Simulation summary

* tetragonal BaCd2AgGe in I4mm: DFT (PBEsol) lowest zone-center optical phonon frequency (negative if imaginary) 65.14 1/cm, ρ_ab (phonon-limited, 300 K) 21.04 μΩ·cm, c-axis electron-phonon resistivity at 300 K 13.63 μΩ·cm, electron-phonon coupling constant λ 0.322, electronic mean free path at T = 300 K 10.46 nm
* rhombohedral Ca2Rh3Pd in R-3m, on the lattice of Ca2Rh3Ni: r2SCAN meta-GGA lowest zone-center optical phonon frequency (negative if imaginary) 94.36 1/cm
* orthorhombic PdNi5 in Cmmm: DFT (PBEsol) lowest zone-center optical phonon frequency (negative if imaginary) 158.7 1/cm
* cubic Hf3N4 in I-43d, +3% uniaxial strain along [110]: HSE06 hybrid DFT lowest zone-center optical phonon frequency (negative if imaginary) 87.57 1/cm
* PbO in P63/mmc: PET-OMat-S (machine-learned potential) lowest zone-center optical phonon frequency (negative if imaginary) -152.8 1/cm
* Zn6S3Se2Te in P-4m2: Stillinger-Weber (force field) lowest zone-center optical phonon frequency (negative if imaginary) 55.40 1/cm
* monoclinic CH3Cl in P21/c, at 4 GPa: rVV10 lowest zone-center optical phonon frequency (negative if imaginary) 66.45 1/cm
* monoclinic WP2, +3% uniaxial strain along [100]: PET-MAD-S 1.6 (machine-learned potential) lowest zone-center optical phonon frequency (negative if imaginary) 130.8 1/cm
* orthorhombic LiGaSSe in I212121: HSE06 hybrid DFT lowest zone-center optical phonon frequency (negative if imaginary) 91.49 1/cm
* tetragonal ScCuMnGe2 in I-4m2: HSE06 hybrid DFT (remark: doubtful) lowest zone-center optical phonon frequency (negative if imaginary) 94.29 1/cm
* Sc5Nb2O12 in C2/m, -1% biaxial strain in the (100) plane: r2SCAN meta-GGA lowest zone-center optical phonon frequency (negative if imaginary) 98.15 1/cm
* orthorhombic MoIr5 in Cmmm, at 16 GPa: r2SCAN meta-GGA lowest zone-center optical phonon frequency (negative if imaginary) 117.5 1/cm